* CaGaBr₃ (01-12) (#167): DFT (r2SCAN) surface energy 0.11 J/m^2
* RbSnBi (001) (#122): DFT (r2SCAN) (remark: may be polar) surface energy 0.26 J/m^2
* Cs6SeI4 (R-3c), (13-41) surface: r2SCAN+rVV10 surface energy 0.20 J/m^2
* SrScPt₂Zn (100) (#119), 10.4 Å thin film: HSE12s (remark: doubtful: it includes the strain energy of another functional's geometry) surface energy 1.03 J/m^2
* stannite-type Cu₂ZnSiTe₄ (102): DFT (r2SCAN) surface energy 0.40 J/m^2
* Mn3Sn2 (Pnma), (001) surface: DFT (r2SCAN) surface energy 0.95 J/m^2
* Sc₃In₅ (001) (#65): DFT (r2SCAN) surface energy 1.01 J/m^2
* CdP₂O₆N₂H₆ (10-1) (#4): r2SCAN+D4 surface energy 0.63 J/m^2
* AuSeO3 (P-1), (010) surface, ending in Se over O: r2SCAN+rVV10 surface energy 0.24 J/m^2
* CaPdAlSi2 (I-4m2), (102) surface: DFT (r2SCAN) surface energy 1.16 J/m^2
* Hf₂Ni₃Al₅ (021) (#36), nonmagnetic calculation: DFT (r2SCAN) surface energy 2.03 J/m^2
* SrMg₂Pt (001) (#63), 12.2 Å thin film: DFT-PBEsol surface energy 0.80 J/m^2
* BaIn₂BiSb (101) (#62): r2SCAN+rVV10 surface energy 0.53 J/m^2
* SrIr₂SnSb (100) (#129), 6.6 Å thin film: hybrid DFT (HSE06) (remark: doubtful: it includes the strain energy of another functional's geometry) surface energy 0.98 J/m^2
* Zr₅AlSb₃ (10-10) (#193): DFT (r2SCAN) surface energy 1.19 J/m^2
* plutonium trichloride (0001) (#176), 6.2 Å thin film: LDA+U+SOC (remark: doubtful: it includes the strain energy of another functional's geometry) surface energy 0.73 J/m^2